Calculations on wurtzite-derived zinc silicon nitride(110) surface with r2SCAN+rVV10 (remark: may be polar) yield a surface formation energy of 2.57 J/m^2.

With r2SCAN meta-GGA, we obtain for TbNi2Si2(104) surface (I4/mmm) (spin polarization neglected) a surface formation energy of 1.72 J/m^2.

With r2SCAN meta-GGA, we obtain for the (001) surface of TiTa5C4 (C2/m) (ending in half a plane of Ta over Ta and C) a surface formation energy of 3.12 J/m^2.

Calculations on NaAuGe2Cl6(110) surface (Pa-3) with r2SCAN meta-GGA yield a surface formation energy of 0.13 J/m^2.

Calculations on RbAgO2(100) surface (Cmcm) (d_slab = 9.3 Å) with DFT-LDA (remark: doubtful: it includes the strain energy of another functional's geometry) yield a surface formation energy of 0.25 J/m^2.

With HISS+SOC, we obtain for K2MgGeS4(100) surface (C2) (d_slab = 3.5 Å) (remark: doubtful: it includes the strain energy of another functional's geometry) a surface formation energy of 0.35 J/m^2.

With r2SCAN meta-GGA, we obtain for a (001)-oriented surface of In(SeO3)(OH) (P-1) (terminated by 2 O, with Se beneath) a surface formation energy of 0.30 J/m^2.

With r2SCAN meta-GGA, we obtain for Ta4Os(231) surface (I4/m) a surface formation energy of 3.17 J/m^2.

With vdW-DF-cx, we obtain for La5Ag4Cu(101) surface (P4/mmm) (d_slab = 7.2 Å) (remark: doubtful: it includes the strain energy of another functional's geometry) a surface formation energy of 1.25 J/m^2.

With LDA+U, we obtain for ZnAlAsSe(11-20) surface (R3m) (d_slab = 8.0 Å) (remark: doubtful: it includes the strain energy of another functional's geometry) a surface formation energy of 0.69 J/m^2.

Calculations on the (110) surface of CaThSi2 (C2/c) with r2SCAN meta-GGA yield a surface formation energy of 0.94 J/m^2.

With r2SCAN meta-GGA, we obtain for ZnInSbTe(110) surface (Pca21) a surface formation energy of 0.34 J/m^2.

With r2SCAN+SOC, we obtain for the (100) surface of Ca2HfO4 (Pbam) (8.5 Å film) a surface formation energy of 1.61 J/m^2.

With CHGNet 0.3.0 (machine-learned potential), we obtain for PuMn2Si2(100) surface (I4/mmm) (d_slab = 7.6 Å) a surface formation energy of 1.00 J/m^2.

Calculations on the (010) surface of Ca3LaHfTaO9 (P21/c) with r2SCAN meta-GGA yield a surface formation energy of 1.26 J/m^2.

With DFT-LDA, we obtain for WNi3(0001) surface (P63/mmc) (d_slab = 6.3 Å) (remark: doubtful: it includes the strain energy of another functional's geometry) a surface formation energy of 2.97 J/m^2.